crystal; space group; system; functional; result
Nb3S4; P6_3/m, hexagonal; Te_S center (6-fold site), 1 in 16; r²SCAN; near-Fermi-level density of states (DOS, window half-width ≈ 0.4 eV) 0.430 states/eV per atom
ScHfGe4; Pm; -; r²SCAN; near-Fermi-level density of states (DOS, window half-width ≈ 0.4 eV) 0.279 states/eV per atom
FeV4Ge3; I4/mcm, tetragonal; -; r2SCAN+rVV10; "near-Fermi-level density of states (DOS, window half-width ≈ 0.4 eV) 0.698 states/eV per atom; spin polarisation of the electronic states near the Fermi level -3.18 %; highest spin magnetic moment among all atomic sites 2.721 μ_B"
ZrHfAsP; P-6m2, hexagonal; Cl_P center, 1 in 8; SG4; near-Fermi-level density of states (DOS, window half-width ≈ 0.4 eV) 0.325 states/eV per atom
Yb2CN2O2; P-3m1, trigonal; Se_N center, 1 in 8; GGA-PBEsol; near-Fermi-level density of states (DOS, window half-width ≈ 0.4 eV) 3.544 states/eV per atom
Zn2Co2Ir2TiZr; P-4m2, tetragonal; Ta_Zr center, 1 in 4; GGA-PBEsol; near-Fermi-level density of states (DOS, window half-width ≈ 0.4 eV) 0.459 states/eV per atom
In6AuNiPt4La6; P-62m, hexagonal; -; AM05; near-Fermi-level density of states (DOS, window half-width ≈ 0.4 eV) 0.658 states/eV per atom
Cu2MoTi3; P4/mmm, tetragonal; -; AM05; near-Fermi-level density of states (DOS, window half-width ≈ 0.4 eV) 1.126 states/eV per atom